First-principles data

KCsCl<sub>6</sub> [P2/m] | r2SCAN+rVV10 | energy above hull 25 meV/atom | cohesive energy 2.48 eV/atom | density 2.81 g/cm³